DFT results

Task: estimate the DFT (r2SCAN) result for RbAgHfTe2S in P21/m.
Answer: bulk elastic modulus 30 GPa

Task: estimate the TM result for Ti₂TaBi in P4/mmm.
Answer: calculated energy gap 0.00 eV

Q: What does r2SCAN with HSE06 band edges give for a Sr vacancy defect in SrSi₇P₁₀ in P1 (in the growth that favours it most) (remark: further charges may be stable)?
A: The E_f(q = +2, EF = E_VBM) is 0.96 eV, the E_f(q = +1, EF = E_VBM) is 1.95 eV, the E_f(q = -1, EF = E_VBM) is 2.70 eV and the E_f(q = -2, EF = E_VBM) is 3.45 eV.

Task: estimate the DFT (r2SCAN) result for the CaCu₂O₄(110) surface in I4₁/a (outermost layer half a layer of Ca, subsurface O).
Answer: Ca surface-atom displacement along the outward normal, referenced to the slab center -0.23 Å

Q: What does hybrid DFT (HSE06) give for BaSr₂CdO₄ in Cmcm?
A: The calculated energy gap is 3.64 eV.

Q: What does DFT (r2SCAN) give for CaFe₂Al₂C in P4/mmm?
A: The shortest Fe–C bond length is 1.95 Å, the shortest Fe–Al bond length is 2.48 Å and the shortest Ca–C bond length is 2.87 Å.

Q: What does DFT (r2SCAN) give for Co5Ir in Cmmm?
A: The interband ε2 at 0.5 eV is 70, the interband ε2 at 0.75 eV is 39, the interband ε2 at 1 eV is 33, the interband ε2 at 1.25 eV is 37, the interband ε2 at 1.5 eV is 32 and the interband ε2 at 2 eV is 26.

Task: estimate the DFT (r2SCAN) result for Pt2ZrIn in Pmmn.
Answer: interband ε2 at 0.5 eV 52, interband ε2 at 0.75 eV 40, interband ε2 at 1 eV 26, interband ε2 at 1.25 eV 22, interband ε2 at 1.5 eV 22 and interband ε2 at 2 eV 20

Q: What does r2SCAN+rVV10 give for Ba₃Sn₂S₇ in P2₁/c?
A: The band center ε_3p − E_VBM of occupied S states is -1.53 eV.

Q: What does r2SCAN+rVV10 give for AsTeCl in P3m1 (at 300 K)?
A: The median group velocity of heat-carrying phonons along the direction of lowest thermal conductivity is 1.2 km/s and the median heat-carrier lifetime in the least thermally conductive direction is 18 ps.

Task: estimate the DFT (r2SCAN) result for HfSn(BO₃)₂ in R3̄.
Answer: convex hull distance ΔE_hull 68 meV atom⁻¹, energy of cohesion 6.55 eV/atom, theoretical density 5.72 g/cm^3 and heat of formation with spin-orbit effects included -2.641 eV/atom

Q: What does r2SCAN+D3(BJ) give for TiSnTe₄ in P3m1 (remark: without LO-TO splitting)?
A: The ω_max(Γ) is 237 cm-1.